Simulation summary

According to DFT-r2SCAN, strontium trisulfide (SrS3) (Aea2, orthorhombic) has a unit-cell volume of 403.0 Å³, a number of formula units Z of 4 and a volume per atom of 25.19 Å³. According to HSEsol, palladium phosphide sulfide (PdPS) (C2/c, monoclinic) has a unit-cell volume (24 atoms) of 435.6 Å³ and a volume per atom of 18.15 Å³. At the GAM level, PtIrCu2Al6 (P3m1, trigonal) shows a unit-cell volume of 155.3 Å³, a number of formula units Z of 1 and a volume per atom of 15.53 Å³. At the HISS level, CdBeSSe (P3m1, trigonal) shows a unit-cell volume (12 atoms) of 250.8 Å³. According to DFT-r2SCAN, Tl3Ca2SbO6 (C2/m, monoclinic) has a unit-cell volume of 385.9 Å³ and a number of formula units Z of 2. According to r²SCAN+U, CoAlIrO6 (P-31c, trigonal) has a unit-cell volume (Z = 2) of 179.6 Å³. According to DFT-HSE06, CsCu3O2 (P-3m1, trigonal) has a unit-cell volume of 135.4 Å³ and a number of atoms in the cell of 6. At the PBEsol+D3 level, SrS2 (C2/c) shows a unit-cell volume (Z = 4) of 290.5 Å³ and a volume per atom of 24.20 Å³.